Calculated properties

Task: estimate the r2SCAN+rVV10 result for beta-tellurium dioxide (TeO2) [No. 61].
Answer: isochoric molar heat capacity at 50 K 12.6 J/(mol K), isochoric molar heat capacity at 100 K 27.6 J/(mol K), isochoric molar heat capacity at 200 K 48.0 J/(mol K), isochoric molar heat capacity at 298 K 58.8 J/(mol K), isochoric molar heat capacity at 600 K 69.9 J/(mol K) and isochoric molar heat capacity at 1000 K 72.9 J/(mol K)
As measured, TeO2 (P41212) has a heat capacity of 15.89 cal/(mol K) (298 K).

Q: What does r2SCAN meta-GGA give for monoclinic ordered CuBSe0.5S1.5 [No. 5]?
A: The isochoric molar heat capacity at 50 K is 14.8 J/(mol K), the isochoric molar heat capacity at 100 K is 37.2 J/(mol K), the isochoric molar heat capacity at 200 K is 65.6 J/(mol K), the isochoric molar heat capacity at 298 K is 80.0 J/(mol K), the isochoric molar heat capacity at 600 K is 93.6 J/(mol K) and the isochoric molar heat capacity at 1000 K is 97.6 J/(mol K).

Q: What does r2SCAN+U give for tetragonal MgInCrO4 [No. 91]?
A: The isochoric molar heat capacity at 50 K is 11.9 J/(mol K), the isochoric molar heat capacity at 100 K is 40.6 J/(mol K), the isochoric molar heat capacity at 200 K is 98.7 J/(mol K), the isochoric molar heat capacity at 298 K is 130.2 J/(mol K), the isochoric molar heat capacity at 600 K is 161.7 J/(mol K) and the isochoric molar heat capacity at 1000 K is 169.4 J/(mol K).

Task: estimate the r2SCAN meta-GGA result for monoclinic RbSm(CO3)2 [No. 15].
Answer: isochoric molar heat capacity at 50 K 48 J/(mol K), isochoric molar heat capacity at 100 K 97 J/(mol K), isochoric molar heat capacity at 200 K 138 J/(mol K), isochoric molar heat capacity at 298 K 163 J/(mol K), isochoric molar heat capacity at 600 K 208 J/(mol K) and isochoric molar heat capacity at 1000 K 231 J/(mol K)

Q: What does r2SCAN meta-GGA give for orthorhombic CuAlHfS4 [No. 74]?
A: The isochoric molar heat capacity at 50 K is 37.1 J/(mol K), the isochoric molar heat capacity at 100 K is 86.1 J/(mol K), the isochoric molar heat capacity at 200 K is 138.6 J/(mol K), the isochoric molar heat capacity at 298 K is 156.1 J/(mol K), the isochoric molar heat capacity at 600 K is 169.4 J/(mol K) and the isochoric molar heat capacity at 1000 K is 172.9 J/(mol K).

Q: What does r2SCAN meta-GGA give for Li4Y3BiSe8 [R-3m]?
A: The isochoric molar heat capacity at 50 K is 142 J/(mol K), the isochoric molar heat capacity at 100 K is 286 J/(mol K), the isochoric molar heat capacity at 200 K is 365 J/(mol K), the isochoric molar heat capacity at 298 K is 382 J/(mol K), the isochoric molar heat capacity at 600 K is 395 J/(mol K) and the isochoric molar heat capacity at 1000 K is 398 J/(mol K).

Task: estimate the r2SCAN meta-GGA result for triclinic Y6CrSi2S14 [No. 1].
Answer: isochoric molar heat capacity at 50 K 110 J/(mol K), isochoric molar heat capacity at 100 K 288 J/(mol K), isochoric molar heat capacity at 200 K 451 J/(mol K), isochoric molar heat capacity at 298 K 511 J/(mol K), isochoric molar heat capacity at 600 K 557 J/(mol K) and isochoric molar heat capacity at 1000 K 568 J/(mol K)

Task: estimate the r2SCAN meta-GGA result for TiP-type ZrAs [P63/mmc].
Answer: isochoric molar heat capacity at 50 K 11.8 J/(mol K), isochoric molar heat capacity at 100 K 30.2 J/(mol K), isochoric molar heat capacity at 200 K 43.4 J/(mol K), isochoric molar heat capacity at 298 K 46.8 J/(mol K), isochoric molar heat capacity at 600 K 49.0 J/(mol K) and isochoric molar heat capacity at 1000 K 49.6 J/(mol K)

Q: What does r2SCAN meta-GGA give for rhombohedral Sr2Zr7O16 [No. 148]?
A: The isochoric molar heat capacity at 50 K is 55 J/(mol K), the isochoric molar heat capacity at 100 K is 188 J/(mol K), the isochoric molar heat capacity at 200 K is 382 J/(mol K), the isochoric molar heat capacity at 298 K is 482 J/(mol K), the isochoric molar heat capacity at 600 K is 580 J/(mol K) and the isochoric molar heat capacity at 1000 K is 608 J/(mol K).

Q: What does r2SCAN+U give for rhombohedral iron(III) selenate (Fe2(SeO4)3) [No. 148]?
A: The isochoric molar heat capacity at 50 K is 56 J/(mol K), the isochoric molar heat capacity at 100 K is 139 J/(mol K), the isochoric molar heat capacity at 200 K is 246 J/(mol K), the isochoric molar heat capacity at 298 K is 306 J/(mol K), the isochoric molar heat capacity at 600 K is 382 J/(mol K) and the isochoric molar heat capacity at 1000 K is 408 J/(mol K).

Q: What does r2SCAN+rVV10 give for PuBr3-type neodymium bromide (NdBr3)?
A: The isochoric molar heat capacity at 50 K is 46.8 J/(mol K), the isochoric molar heat capacity at 100 K is 79.2 J/(mol K), the isochoric molar heat capacity at 200 K is 94.0 J/(mol K), the isochoric molar heat capacity at 298 K is 97.2 J/(mol K), the isochoric molar heat capacity at 600 K is 99.2 J/(mol K) and the isochoric molar heat capacity at 1000 K is 99.6 J/(mol K).
In the lab, it shows a heat capacity of 99.1 J/(mol K) (298.15 K).

Task: estimate the r2SCAN+rVV10 result for monoclinic MnHfSe4 [No. 10].
Answer: isochoric molar heat capacity at 50 K 51.0 J/(mol K), isochoric molar heat capacity at 100 K 102.6 J/(mol K), isochoric molar heat capacity at 200 K 134.4 J/(mol K), isochoric molar heat capacity at 298 K 142.2 J/(mol K), isochoric molar heat capacity at 600 K 147.6 J/(mol K) and isochoric molar heat capacity at 1000 K 148.8 J/(mol K)